Simulation summary

Compound	Space group	Theory	Remark	Magnetic moment per formula unit [μB]
Tm4SiC2	Cmcm, no. 63	r2SCAN	4f moments left out	0.45
CaAuAs	P63/mmc	r2SCAN+rVV10	-	0.00
Cu6SnWS8	P-4m2, no. 115	r2SCAN	-	0.00
dimolybdenum trisulfide (Mo2S3)	P21/m, no. 11	revPBE	-	0.00
cubic spinel lithium manganate	-	PBEsol	-	5.00
Cs2AgNbTe4	Fddd	r2SCAN+rVV10	-	0.00
Ba3Ti2O5Br2	I4/mmm	r2SCAN+rVV10	the magnetic order is undecided	0.00
Na6Ba2SrTe6	P-3m1, no. 164	r2SCAN+rVV10	-	0.00
MnSiAs2O6	P-1, no. 2	r2SCAN+U	-	0.00
Hf2CuAu3	P4/nmm, no. 129	r2SCAN	the magnetic order is undecided	0.37
KCuFe2O4	C2/m	r2SCAN	-	0.00
K4Cu3O6	Cm, no. 8	r2SCAN	-	1.00
FeBe	P63/mmc	r2SCAN	-	0.00
Li2MoBr6	R-3	r2SCAN+U+rVV10	-	2.00
La3Al2Ge2	Immm, no. 71	r2SCAN	-	0.00
RbCuBr2F	P21/m	r2SCAN+U+rVV10	-	0.00
ZnFe2F8	C2/m, no. 12	r2SCAN+U	-	0.00
MgSi30As34	C2/m, no. 12	r2SCAN+rVV10	-	0.00
Ni3Zn2Ga	P-3m1, no. 164	r2SCAN	-	0.00
Co2PtCu2	Cmmm	r2SCAN	the magnetic order is undecided	0.00
CaAs2	Pna21, no. 33	r2SCAN	-	0.00
W31N48	C2	r2SCAN	the magnetic order is undecided	1.25
Fe2Ni3Cu	P4/mmm, no. 123	PBEsol	another spin order may be lower	6.60
Lu27In7ZrN35H	P1, no. 1	r2SCAN	-	0.00